Q: What does r²SCAN give for Ni5Rh6Cu in Immm, orthorhombic?
A: The saturation magnetization is 0.78 T and the spin polarisation at the Fermi level is -48 %.

Task: estimate the r²SCAN result for MnPd7As2 in I4/mmm, tetragonal.
Answer: saturation magnetization 0.34 T and spin polarisation at the Fermi level 18 %

Q: What does r²SCAN give for Eu6IO12 in R-3, rhombohedral?
A: The saturation magnetization is 1.54 T and the spin polarisation at the Fermi level is 100 %.

Task: estimate the r²SCAN result for MgRu6Ga5 in Immm, orthorhombic.
Answer: saturation magnetization 0.17 T and spin polarisation at the Fermi level -35 %